Calculated properties

* NbSi3C4 in Cm: HSE volume of the unit cell (Z = 2) 180.0 Å³, volume per atom 11.25 Å³
* RaAs2O6 in P-31m, No. 162: GGA-PBEsol volume of the unit cell 126.7 Å³, number of atoms in the cell 9, volume per atom 14.08 Å³
* Hf3VC4 in Pm-3m: r²SCAN volume of the unit cell (Z = 1) 93.30 Å³, volume per atom 11.66 Å³
* Ni2Ga2O5 in I2_12_12_1, No. 24: r2SCAN+U volume of the unit cell (144 atoms) 1428 Å³
* CuGeAsSe in R3m, No. 160: HSE volume of the unit cell (hexagonal axes) 263.2 Å³, number of formula units Z 3, volume per atom 21.93 Å³
* PrTlTe2 in R-3m: GGA-PBEsol volume of the unit cell (hexagonal axes, Z = 3) 416.4 Å³
* Sc2HfTiP4 in P2/m: r²SCAN volume of the unit cell 141.2 Å³, number of formula units Z 1
* Sc6NpO12 in R-3, No. 148: r²SCAN volume of the unit cell (hexagonal axes) 673.7 Å³, number of formula units Z 3, volume per atom 11.82 Å³
* TiZr3C3 in R3m, No. 160: r²SCAN volume of the unit cell (hexagonal axes, 21 atoms) 299.4 Å³
* Ti2InN in P63/mmc: PET-OMat-S (machine-learned potential) volume of the unit cell 116.8 Å³, number of atoms in the cell 8, volume per atom 14.60 Å³
* WSTe in R3m, No. 160: PBE+D3(BJ) volume of the unit cell (hexagonal axes) 182.2 Å³, number of atoms in the cell 9
* Sn5Si3 in Cm, No. 8: rev-vdW-DF2 volume of the unit cell (16 atoms) 474.6 Å³, volume per atom 29.66 Å³
* YAgTe2 in C2/m: r²SCAN volume of the unit cell 231.2 Å³, number of formula units Z 2
* Ba2GdNbO6 double perovskite in I4/m, No. 87: RPBE volume of the unit cell 321.2 Å³, number of atoms in the cell 20, volume per atom 16.06 Å³
* InB2N2P in I-4m2, No. 119: vdW-DF2 volume of the unit cell 137.8 Å³, number of formula units Z 2
* rock-salt YBi in Fm-3m, No. 225: optB86b-vdW volume of the unit cell 247.7 Å³, number of atoms in the cell 8
* Ba2TlSbO6 in P4/mmm, No. 123: MACE-MPA-0 (machine-learned potential) volume of the unit cell (10 atoms) 157.6 Å³
* FeCo3 in P4/mmm: r²SCAN volume of the unit cell (Z = 1) 44.36 Å³
* ZrSe2 in Pca21: PET-OMat-S (machine-learned potential) volume of the unit cell 283.1 Å³, number of formula units Z 4
* ScFe in Pm-3m, No. 221: MACE-MPA-0 (machine-learned potential) volume of the unit cell 31.29 Å³, number of atoms in the cell 2
* AgLiCaS2 in I-4m2, No. 119: GGA-PBEsol volume of the unit cell (10 atoms) 214.3 Å³
* tetragonal TlInTe2: r²SCAN volume of the unit cell (Z = 4) 545.9 Å³
* La2RuAlO6 in P4/mmm, No. 123: GGA-PBEsol volume of the unit cell (10 atoms) 114.5 Å³, volume per atom 11.45 Å³
* FeSb2O6 in P4_2/mnm, No. 136: r²SCAN volume of the unit cell (Z = 2) 206.5 Å³
* Ir3Co in P-6m2, No. 187: MACE-MPA-0 (machine-learned potential) volume of the unit cell 55.10 Å³, number of atoms in the cell 4
* LiMnPO4 in Pnma, No. 62: HSE volume of the unit cell 302.1 Å³, number of atoms in the cell 28
* V4O5 in I4/m, No. 87: HSE volume of the unit cell (Z = 2) 179.6 Å³, volume per atom 9.980 Å³
* MnTa3O6 in Immm, No. 71: r2SCAN+U volume of the unit cell (Z = 4) 467.2 Å³
* M'-type YTaO4: GGA-PBEsol volume of the unit cell (Z = 2) 144.7 Å³
* TiSiO4 in P4_122, No. 91: r²SCAN volume of the unit cell 487.5 Å³, number of atoms in the cell 24, volume per atom 20.31 Å³
* LiNiRuGe in P4_2/mmc, No. 131: r²SCAN volume of the unit cell 95.20 Å³, number of atoms in the cell 8, volume per atom 11.90 Å³
* MgPd15Sb4 in P4/mmm, No. 123: r²SCAN volume of the unit cell (20 atoms) 321.0 Å³